Calculated properties

With HSE06 with spin–orbit coupling, we obtain for conduction electrons in tetragonal SrCaO2 (I41/amd, no. 141) a thermopower at 600 K for a doping level of 1e+18 cm⁻³ of -597 μV/K, a thermopower at 600 K for a doping level of 1e+19 cm⁻³ of -401 μV/K, a thermopower at 600 K for a doping level of 1e+20 cm⁻³ of -218 μV/K and a thermopower at 600 K for a doping level of 1e+21 cm⁻³ of -74 μV/K.
Calculations on holes in tetragonal YOF (P4/nmm) with HSE06 with spin–orbit coupling yield a thermopower at 600 K for a doping level of 1e+18 cm⁻³ of 833 μV/K, a thermopower at 600 K for a doping level of 1e+19 cm⁻³ of 635 μV/K, a thermopower at 600 K for a doping level of 1e+20 cm⁻³ of 437 μV/K and a thermopower at 600 K for a doping level of 1e+21 cm⁻³ of 239 μV/K.
With HSE06 with spin–orbit coupling, we obtain for hole carriers in monoclinic C12H6N4O2Zn (Pc, no. 7) a thermopower at 600 K for a doping level of 1e+18 cm⁻³ of 654 μV/K, a thermopower at 600 K for a doping level of 1e+19 cm⁻³ of 456 μV/K, a thermopower at 600 K for a doping level of 1e+20 cm⁻³ of 259 μV/K and a thermopower at 600 K for a doping level of 1e+21 cm⁻³ of 79 μV/K.
With HSE06 with spin–orbit coupling, we obtain for holes in AlVO4 (I-4) a thermopower at 600 K for a doping level of 1e+18 cm⁻³ of 829 μV/K, a thermopower at 600 K for a doping level of 1e+19 cm⁻³ of 630 μV/K, a thermopower at 600 K for a doping level of 1e+20 cm⁻³ of 432 μV/K and a thermopower at 600 K for a doping level of 1e+21 cm⁻³ of 233 μV/K.
With r²SCAN with spin–orbit coupling, we obtain for electrons in SrTiN2 (P4/nmm) (remark: The undoped crystal's own electrons and holes change the coefficient by 10 μV/K or more up to 10¹⁸ per cm³ at 900 K, and the second set's often at heavier doping and lower temperature too. Those values hang on the gap, and on giving electrons and holes the same relaxation time. r2SCAN usually makes a gap too narrow. HSE06 gives these bands a gap of 1.94 eV) a thermopower at 600 K for a doping level of 1e+18 cm⁻³ of -524 μV/K, a thermopower at 600 K for a doping level of 1e+19 cm⁻³ of -326 μV/K and a thermopower at 600 K for a doping level of 1e+20 cm⁻³ of -132 μV/K.
With r²SCAN with spin–orbit coupling, we obtain for hole carriers in rhombohedral CdZnTe2 (R3m, no. 160) a thermopower at 600 K for a doping level of 1e+18 cm⁻³ of 530 μV/K, a thermopower at 600 K for a doping level of 1e+19 cm⁻³ of 338 μV/K, a thermopower at 600 K for a doping level of 1e+20 cm⁻³ of 176 μV/K and a thermopower at 600 K for a doping level of 1e+21 cm⁻³ of 58 μV/K.
Calculations on hole carriers in triclinic ZnIn2TeSe3 (P1, no. 1) with r²SCAN with spin–orbit coupling yield a thermopower at 600 K for a doping level of 1e+18 cm⁻³ of 545 μV/K, a thermopower at 600 K for a doping level of 1e+19 cm⁻³ of 351 μV/K, a thermopower at 600 K for a doping level of 1e+20 cm⁻³ of 181 μV/K and a thermopower at 600 K for a doping level of 1e+21 cm⁻³ of 81 μV/K.
With r²SCAN with spin–orbit coupling, we obtain for hole carriers in zeta-niobium pentoxide a thermopower at 600 K for a doping level of 1e+18 cm⁻³ of 754 μV/K, a thermopower at 600 K for a doping level of 1e+19 cm⁻³ of 555 μV/K, a thermopower at 600 K for a doping level of 1e+20 cm⁻³ of 358 μV/K and a thermopower at 600 K for a doping level of 1e+21 cm⁻³ of 168 μV/K.
With r²SCAN with spin–orbit coupling, we obtain for hole carriers in silicon-III (remark: The undoped crystal's own electrons and holes change the coefficient by 10 μV/K or more up to 10²⁰ per cm³ at 300 K, up to 10²⁰ at 600 K and up to 10²⁰ at 900 K, and the second set's often at heavier doping and lower temperature too. Those values, of which some even have their sign reversed, hang on the overlap, and on giving electrons and holes the same relaxation time. r2SCAN can close a real gap. HSE06 gives these bands no gap) a thermopower at 600 K for a doping level of 1e+18 cm⁻³ of -4 μV/K, a thermopower at 600 K for a doping level of 1e+19 cm⁻³ of 2 μV/K, a thermopower at 600 K for a doping level of 1e+20 cm⁻³ of 53 μV/K and a thermopower at 600 K for a doping level of 1e+21 cm⁻³ of 57 μV/K.
Calculations on hole carriers in orthorhombic sodium tellurate (Pbcn, no. 60) with r²SCAN with spin–orbit coupling (remark: The holes are so heavy that they may hop rather than move in bands, which the calculation assumes) yield a thermopower at 600 K for a doping level of 1e+18 cm⁻³ of 794 μV/K, a thermopower at 600 K for a doping level of 1e+19 cm⁻³ of 595 μV/K, a thermopower at 600 K for a doping level of 1e+20 cm⁻³ of 397 μV/K and a thermopower at 600 K for a doping level of 1e+21 cm⁻³ of 202 μV/K.
With HSE06 with spin–orbit coupling, we obtain for holes in theta-TaN (P-6m2) a thermopower at 600 K for a doping level of 1e+18 cm⁻³ of 31 μV/K, a thermopower at 600 K for a doping level of 1e+19 cm⁻³ of 45 μV/K and a thermopower at 600 K for a doping level of 1e+20 cm⁻³ of 70 μV/K.
Calculations on conduction electrons in orthorhombic BaSrZr2O6 (Cmmm, no. 65) with r²SCAN with spin–orbit coupling yield a thermopower at 600 K for a doping level of 1e+18 cm⁻³ of -591 μV/K, a thermopower at 600 K for a doping level of 1e+19 cm⁻³ of -395 μV/K, a thermopower at 600 K for a doping level of 1e+20 cm⁻³ of -213 μV/K and a thermopower at 600 K for a doping level of 1e+21 cm⁻³ of -86 μV/K.
With r²SCAN with spin–orbit coupling, we obtain for conduction electrons in tetragonal ZrCuGeAs (P4/nmm, no. 129) (remark: The undoped crystal's own electrons and holes change the coefficient by 10 μV/K or more up to 10²¹ per cm³ at 300 K, up to 10²¹ at 600 K and up to 10²¹ at 900 K, and the second set's often at heavier doping and lower temperature too. Those values hang on the overlap, and on giving electrons and holes the same relaxation time. r2SCAN can close a real gap) a thermopower at 600 K for a doping level of 1e+18 cm⁻³ of -16 μV/K, a thermopower at 600 K for a doping level of 1e+19 cm⁻³ of -16 μV/K, a thermopower at 600 K for a doping level of 1e+20 cm⁻³ of -16 μV/K and a thermopower at 600 K for a doping level of 1e+21 cm⁻³ of -14 μV/K.
With HSE06 with spin–orbit coupling, we obtain for hole carriers in cubic CaMgNiH4 (P213, no. 198) a thermopower at 600 K for a doping level of 1e+18 cm⁻³ of 785 μV/K, a thermopower at 600 K for a doping level of 1e+19 cm⁻³ of 586 μV/K, a thermopower at 600 K for a doping level of 1e+20 cm⁻³ of 388 μV/K and a thermopower at 600 K for a doping level of 1e+21 cm⁻³ of 190 μV/K.
Calculations on conduction electrons in orthorhombic PbZrS3 (Pnma, no. 62) with HSE06 with spin–orbit coupling yield a thermopower at 600 K for a doping level of 1e+18 cm⁻³ of -688 μV/K, a thermopower at 600 K for a doping level of 1e+19 cm⁻³ of -490 μV/K, a thermopower at 600 K for a doping level of 1e+20 cm⁻³ of -293 μV/K and a thermopower at 600 K for a doping level of 1e+21 cm⁻³ of -102 μV/K.
Calculations on conduction electrons in orthorhombic BiMgO3 (Pnma, no. 62) with HSE06 with spin–orbit coupling yield a thermopower at 600 K for a doping level of 1e+18 cm⁻³ of 9 μV/K, a thermopower at 600 K for a doping level of 1e+19 cm⁻³ of 8 μV/K, a thermopower at 600 K for a doping level of 1e+20 cm⁻³ of 2 μV/K and a thermopower at 600 K for a doping level of 1e+21 cm⁻³ of -33 μV/K.